| compound | symmetry | functional | unit cell volume [Å³] | number of atoms in the cell |
|---|---|---|---|---|
| CaFeO₄ | I4₁/a, #88 | r2SCAN+U | 294.0 | 24 |